Cu1 H3 Sr1 (Pm-3m, #221)
functional: DFT-r2SCAN
unit cell volume: 52.40 Å³
number of atoms in the cell: 5

SmRh (Pm-3m)
functional: PET-OMat-S (machine-learned potential)
unit cell volume (2 atoms): 42.91 Å³
volume per atom: 21.46 Å³

BiSb (R3m)
functional: MACE-MPA-0 (machine-learned potential)
remark: doubtful: it relaxed to a cell whose proportions differ from the given one's by over 8%
unit cell volume (hexagonal axes): 208.5 Å³
number of formula units Z: 3

C10H10O4Te2 (P-1, #2)
functional: HSE06+D3
unit cell volume: 300.6 Å³
number of atoms in the cell: 26

As1 Pt8 Sc2 (P4/mmm, #123)
functional: OFR2
unit cell volume (Z = 1): 174.8 Å³

Ba1 Ni2 Pt2 Sr1 (Imm2, #44)
functional: DFT-r2SCAN
unit cell volume: 227.1 Å³
number of atoms in the cell: 12

FePt (iron platinum) (I4_1/amd, #141)
functional: DFT-r2SCAN
unit cell volume (Z = 4): 111.8 Å³
volume per atom: 13.98 Å³

B2 La1 Os2 (I4/mmm, #139)
functional: r²SCAN+rVV10
unit cell volume: 162.5 Å³
number of formula units Z: 2
volume per atom: 16.25 Å³

Cl1 I1 In2 O2 (Pmm2, #25)
functional: r²SCAN+rVV10
unit cell volume: 130.7 Å³
number of atoms in the cell: 6
volume per atom: 21.78 Å³

LuTaO4 (lutetium tantalate) (P-4m2, #115)
functional: MACE-MPA-0 (machine-learned potential)
unit cell volume: 66.96 Å³
number of atoms in the cell: 6
volume per atom: 11.16 Å³

Co1 F6 Fe1 Na2 (C2/m, #12)
functional: CHGNet 0.3.0 (machine-learned potential)
unit cell volume: 244.5 Å³
number of atoms in the cell: 20

Cr8 Nb1 Ta3 (P3m1, #156)
functional: DFT-r2SCAN
unit cell volume: 164.5 Å³
number of formula units Z: 1

chalcopyrite BeSnP2
functional: DFT-r2SCAN
unit cell volume (Z = 4): 317.9 Å³
volume per atom: 19.87 Å³

N5 Ti3 V2 (R-3m, #166)
functional: DFT-PBEsol
unit cell volume (hexagonal axes): 268.1 Å³
number of formula units Z: 3

TeClF5 (tellurium chloride pentafluoride) (P-1, #2)
functional: r²SCAN+rVV10
unit cell volume (Z = 2): 234.9 Å³

Hg1 In4 Na1 (Pmmm, #47)
functional: DFT-r2SCAN
unit cell volume (Z = 1): 155.2 Å³

YVAl6 (Fmm2)
functional: PET-OMAD-S (machine-learned potential)
unit cell volume: 533.9 Å³
number of formula units Z: 4
volume per atom: 16.69 Å³

As1 Na1 Zn1 (P4/nmm, #129)
functional: PET-OMAD-S (machine-learned potential)
unit cell volume (6 atoms): 120.0 Å³

In3GaO6 (R3)
functional: DFT-r2SCAN
unit cell volume (hexagonal axes): 358.8 Å³
number of formula units Z: 3
volume per atom: 11.96 Å³

La4 P9 Rh8 (Cmcm, #63)
functional: DFT-r2SCAN
unit cell volume (Z = 4): 1439 Å³

Ge1 Nb1 Rh1 (F-43m, #216)
functional: DFT-PBEsol
unit cell volume (Z = 4): 206.1 Å³

Bi2 Zr3 (R-3m, #166)
functional: DFT (LDA)
unit cell volume (hexagonal axes, 30 atoms): 733.0 Å³
volume per atom: 24.43 Å³

In3As2Sb (Imm2)
functional: PET-OMat-S (machine-learned potential)
unit cell volume: 382.1 Å³
number of formula units Z: 2

SrZrO3 (strontium zirconate) (Cmcm, #63)
functional: rigid-ion Morse (force field)
unit cell volume (40 atoms): 563.0 Å³

BiSbTe2 (P3m1)
functional: DFT (LDA)
unit cell volume (Z = 3): 393.2 Å³
volume per atom: 32.76 Å³

NbIrSi (Pnma)
functional: PET-OMAD-S (machine-learned potential)
unit cell volume (12 atoms): 175.6 Å³

Al1 Au1 Pd1 Zn1 (F-43m, #216)
functional: DFT-r2SCAN
unit cell volume (16 atoms): 237.6 Å³

Mo5 Ta1 Ti2 (I4/mmm, #139)
functional: r²SCAN+SOC
unit cell volume (16 atoms): 254.2 Å³

Cs2Pt (cesium platinide) (Fm-3m, #225)
functional: DFT-PBEsol
unit cell volume (12 atoms): 504.4 Å³

LaSc2H3At6 (Cm)
functional: r²SCAN+D3(BJ)
unit cell volume (Z = 2): 663.7 Å³
volume per atom: 27.65 Å³

O11 P4 Pd2 S1 (P2, #3)
functional: DFT-HSE06
unit cell volume (18 atoms): 272.2 Å³
volume per atom: 15.12 Å³

B3 Ba2 N6 Na1 Sr2 (Fmmm, #69)
functional: DFT-r2SCAN
unit cell volume: 915.9 Å³
number of formula units Z: 4
volume per atom: 16.36 Å³